Computed values

At the DFT-r2SCAN level, the Mg-Ti-Pt compound Mg3TiPt12 in P4/mmm shows an absorption cross section per particle volume (C_abs/V) for a small sphere immersed in water, 400 to 700 nm of 11 μm²/μm³ and an absorption cross section per particle volume (C_abs/V) for a small sphere immersed in water, 700 to 1350 nm of 3.7 μm²/μm³.
According to DFT-r2SCAN, the Ca-Rh-Ag compound Ca5Rh2Ag in I4/mcm has an absorption cross section per particle volume (C_abs/V) for a small sphere immersed in water, 400 to 700 nm of 25 μm²/μm³ and an absorption cross section per particle volume (C_abs/V) for a small sphere immersed in water, 700 to 1350 nm of 7.2 μm²/μm³.